Calculated properties

Calculations on a neutral Ga vacancy (site 3 of 4) in Y2ScGa9 [P4/mmm] (48-atom cell) with HISS yield an electronic density of states near the Fermi level (within about 0.4 eV) of 0.306 states/eV per atom.

With vdW-DF3-opt2, we obtain for a substitutional Bi impurity at the Ti site (Bi_Ti) (site 2 of 2) in Ni3Ti-type TiPd₃ (sublattice concentration 1/12) (remark: doubtful: the average over energy may be far from the value at the Fermi level itself, and can even change the other way) an electronic density of states near the Fermi level (within about 0.4 eV) of 0.472 states/eV per atom.

With WC, we obtain for a substitutional Ir impurity at the Rh site (Ir_Rh) (11-fold site) in titanium rhodium arsenide TiRh₅As [P4/mmm] (sublattice concentration 1/20) an electronic density of states near the Fermi level (within about 0.4 eV) of 0.826 states/eV per atom.

With DFT-r2SCAN, we obtain for CoIrAl₂ intermetallic [P4/mmm] (4/4 SL) an electronic density of states near the Fermi level (within about 0.4 eV) of 0.259 states/eV per atom, a spin polarization ratio near the Fermi energy of 31.86 % and a maximum site-projected spin moment of 0.526 μB.